First-principles data

| Compound | Symmetry | Method | Remark | top zone-centre optical mode [cm-1] |
|---|---|---|---|---|
| KP3 | I4/mcm | r2SCAN | without LO-TO splitting | 817 |